1. cubic Al$_{3}$Rh (Pm$\bar{3}$m): DFT-PBEsol cell volume 56.76 Å³, number of atoms in the cell 4
2. monoclinic NpCs$_{2}$B$_{2}$O$_{7}$ (C2/c): DFT-r2SCAN cell volume 831.8 Å³, number of formula units Z 4
3. cubic MgO (Fm$\bar{3}$m): CHGNet 0.3.0 (machine-learned potential) cell volume (Z = 4) 77.14 Å³
4. V2H (C2/m): DFT-PBE cell volume 58.16 Å³, number of atoms in the cell 6